Mo2W2Cr9 (space group R3m) was studied in HSE06, where its conventional cell volume (hexagonal axes) equals 493.7 Å³, its number of formula units Z equals 3 and its volume per atom equals 12.66 Å³.

Within r²SCAN, Cr1 Ir1 V6 (space group I4/mmm, No. 139) is found to have a conventional cell volume (Z = 2) of 208.6 Å³ and a volume per atom of 13.04 Å³.